Simulation summary

Within PBEsol, α-AuTi is found to have an average DOS within approximately ±0.2 eV of the Fermi level of 0.523 states/eV per atom, an average vF of 4.249 10⁵ m/s, a Drude plasma energy ħω_p averaged over directions of 4.011 eV, a Drude ħω_p (ab-plane component) of 4.418 eV, a c-axis Drude plasma frequency of 3.039 eV and a ⟨ρλ⟩ (orientational average) of 13.90 10⁻¹⁶ Ω m². Within r2SCAN, Cs2BeCoO4 in F-43m is found to have a net magnetization of 0.00 T.